Simulation summary

triclinic Tl2U3TaO12 [P-1] by r2SCAN+U → volume 18.8 Å³ per atom
Sc3Pd4In [R-3m] by DFT (r2SCAN) → permittivity at 633 nm (ε1) -3.9, permittivity at 633 nm (ε2) 6.8